| formula | space group | method | distance to the convex hull [meV/atom] | density of states at the Fermi level [per eV per atom] | bare Sommerfeld coefficient [mJ/(mol K²)] | crystallographic density D$_{x}$ [g/cm³] | DFT+SOC formation energy [eV atom⁻¹] |
|---|---|---|---|---|---|---|---|
| PbCrO$_{3}$ | Pm$\bar{3}$m, No. 221 | r2SCAN+U | 137 | 0.51 | 6.05 | 8.91 | -1.635 |